Calculations on beta-Ge3N4 in P63/m with DFT-LDA yield a unit cell volume of 169.3 Å³ and a number of formula units Z of 2.